{"formula": "tetragonal PbY2O2", "sg": "I4/mmm", "xc": "r²SCAN", "V/N [Å³ per atom]": 21}